Simulation summary

crystal & space group & theory & result \\
\hline
MgCdSe2 & P3m1 & DFT (PBEsol) & unit cell volume 217.6 Å³; number of atoms in the cell 8; volume per atom 27.20 Å³ \\
tetragonal Sn$_4$C$_3$Ge & P$\bar{4}$m2 & DFT (PBEsol) & unit cell volume 148.7 Å³; number of atoms in the cell 8 \\
rhombohedral Y$_2$Sc$_3$Al$_2$N$_7$ & R3m & DFT (PBEsol) & unit cell volume (hexagonal axes) 472.4 Å³; number of formula units Z 3 \\
orthorhombic NbRhTe$_5$ & Cmcm & r2SCAN+rVV10 & unit cell volume (Z = 4) 759.9 Å³; volume per atom 27.14 Å³ \\
tetragonal LaPtIn$_3$ & I4mm & optB88-vdW & unit cell volume (10 atoms) 256.2 Å³ \\
tetragonal Ti$_4$CN$_3$ & I4/mmm & HSE06 hybrid DFT & unit cell volume 151.6 Å³; number of formula units Z 2; volume per atom 9.477 Å³ \\
In2Al2Se3S & Cm & DFT (PBEsol) & unit cell volume 441.8 Å³; number of formula units Z 2; volume per atom 27.61 Å³ \\
BaZnO2 & Cmcm & SevenNet-l3i5+D3(BJ) (machine-learned potential) & unit cell volume (Z = 4) 252.7 Å³ \\
orthorhombic Ru$_2$Co$_3$Ag$_3$ & Pmm2 & DFT (PBEsol) & unit cell volume 110.4 Å³; number of formula units Z 1 \\
tetragonal Ta$_2$MoWCo$_8$ & P$\bar{4}$m2 & r2SCAN meta-GGA & unit cell volume 144.4 Å³; number of formula units Z 1 \\
tetragonal Co$_2$ZrSi$_6$ & I4/mmm & SevenNet-0 (machine-learned potential) & unit cell volume 270.6 Å³; number of atoms in the cell 18; volume per atom 15.03 Å³ \\
tetragonal SrZnSb$_2$ & P4/nmm & r2SCAN+rVV10 & unit cell volume 219.5 Å³; number of formula units Z 2 \\